Compound	Symmetry	Method	Result
Pd6InBi	P4/mmm	r²SCAN	Pd 4d projected DOS at the Fermi level (states/eV per Pd atom) 0.13; In 5s projected DOS at the Fermi level (states/eV per In atom) 0.098; In 5p projected DOS at the Fermi level (states/eV per In atom) 0.060; Bi 6s projected DOS at the Fermi level (states/eV per Bi atom) 0.003; Bi 6p projected DOS at the Fermi level (states/eV per Bi atom) 0.16
PbPtCrO6	P-31c	r²SCAN	energy above the convex hull 167 meV per atom; E_coh per atom 4.44 eV per atom; calculated density 8.78 g/cc; formation enthalpy with spin-orbit coupling -1.199 eV per atom